First-principles data

DFT (r2SCAN) run on Ba3LaPt2O9 (space group C2/c) finished: N_5d(E_F) of Ba in states/(eV·Ba atom) = 0.068, N_5d(E_F) of La in states/(eV·La atom) = 0.039, N_4f(E_F) of La in states/(eV·La atom) = 0.035, N_5d(E_F) of Pt in states/(eV·Pt atom) = 1.22, N_2p(E_F) of O in states/(eV·O atom) = 0.35
DFT (r2SCAN) run on CoLa2RhSi4 (space group Amm2, no. 38) finished: N_5d(E_F) of La in states/(eV·La atom) = 0.67, N_4f(E_F) of La in states/(eV·La atom) = 0.082, N_3d(E_F) of Co in states/(eV·Co atom) = 0.61, N_4d(E_F) of Rh in states/(eV·Rh atom) = 0.43, N_3p(E_F) of Si in states/(eV·Si atom) = 0.23
DFT (r2SCAN) run on Al3AuBa2Ga4 (space group P-4m2, no. 115) finished: N_5d(E_F) of Ba in states/(eV·Ba atom) = 0.36, N_5d(E_F) of Au in states/(eV·Au atom) = 0.12, N_4s(E_F) of Ga in states/(eV·Ga atom) = 0.050, N_4p(E_F) of Ga in states/(eV·Ga atom) = 0.35, N_3p(E_F) of Al in states/(eV·Al atom) = 0.22
DFT (r2SCAN) run on Ca2FeIr2 (space group Immm, no. 71) finished: N_3d(E_F) of Ca in states/(eV·Ca atom) = 0.23, N_3d(E_F) of Fe in states/(eV·Fe atom) = 0.65, N_5d(E_F) of Ir in states/(eV·Ir atom) = 1.16